Na (Fm-3m) / EAM (force field) / cell volume: 172.9 Å³ / number of atoms in the cell: 4